Computed values

AgCuF6 [P312] by hybrid DFT (HSE06) -> lowest zone-centre optic mode frequency (negative when imaginary) 144.3 cm⁻¹
cubic SnFeRuZr [F-43m], under uniaxial strain of +1.6% in the [110] direction by MACE-MPA-0 (machine-learned potential) -> lowest zone-centre optic mode frequency (negative when imaginary) 176.4 cm⁻¹
cubic CuIrSc2 [Fm-3m], +2.4% (110) biaxial strain, out-of-plane dimension fixed by DFT-PBEsol -> lowest zone-centre optic mode frequency (negative when imaginary) 82.88 cm⁻¹
tetragonal ordered In0.5Al0.5Sb [P-4m2], -1.6% isotropic strain within the (001) plane by DFT (r2SCAN) -> lowest zone-centre optic mode frequency (negative when imaginary) 37.84 cm⁻¹
trigonal Ti2NbTa3C6 [P3m1] by DFT-PBEsol -> lowest zone-centre optic mode frequency (negative when imaginary) 80.80 cm⁻¹, phonon-induced electrical resistivity parallel to the basal plane at 300 K 18.30 μΩ-cm, phonon-limited resistivity along the c axis at 300 K 19.17 μΩ-cm, electron-phonon coupling strength λ 0.568, mean free path of electrons at 300 K 5.508 nm
rhombohedral Cd4HgSeTe4 [R3m] by DFT-PBEsol -> lowest zone-centre optic mode frequency (negative when imaginary) 18.16 cm⁻¹
cubic AgCuYCa [F-43m] by DFT-PBEsol -> lowest zone-centre optic mode frequency (negative when imaginary) 70.78 cm⁻¹, electron-phonon coupling strength λ 0.443, mean free path of electrons at 300 K 6.005 nm
trigonal Pb2PtNi [P-3m1] by SevenNet-0 (machine-learned potential) -> lowest zone-centre optic mode frequency (negative when imaginary) 77.64 cm⁻¹
tetragonal Ru3W [I4/mmm] by DFT-PBEsol -> lowest zone-centre optic mode frequency (negative when imaginary) 121.6 cm⁻¹, phonon-induced electrical resistivity parallel to the basal plane at 300 K 13.85 μΩ-cm, phonon-limited resistivity along the c axis at 300 K 12.22 μΩ-cm, electron-phonon coupling strength λ 0.629, mean free path of electrons at 300 K 5.609 nm
SbFeO3 [Pm] by hybrid DFT (HSE06) (remark: not the ground state) -> lowest zone-centre optic mode frequency (negative when imaginary) -144.7 cm⁻¹
Al3NP2 [P63mc], at 5 GPa by DFT (r2SCAN) -> lowest zone-centre optic mode frequency (negative when imaginary) 60.04 cm⁻¹
trigonal NiPt2Hf3Si3 [P3m1] by PET-OMat-S (machine-learned potential) -> lowest zone-centre optic mode frequency (negative when imaginary) 67.20 cm⁻¹